Calculated properties

Within r²SCAN, tetragonal Cu₅LiAs₂Se₈ [P4̄] is found to have a cell volume V (16 atoms) of 346.4 Å³.